Calculated properties

r2SCAN+rVV10 gives BiAlBa2Sb [Pmmn] a principal EFG component Vzz at the Sb site of 16.8 ×10²¹ V/m², a quadrupole asymmetry parameter for antimony of 0.63, a Sb quadrupolar coupling magnitude of 220 MHz and a highest zero-field quadrupole resonance frequency of the Sb nuclei of 61.9 MHz.

r²SCAN predicts that AgGeS2 [Pmn2_1] (remark: has imaginary modes) has a most negative phonon frequency of -148 cm^-1 and a maximum phonon wavenumber of 386 cm^-1.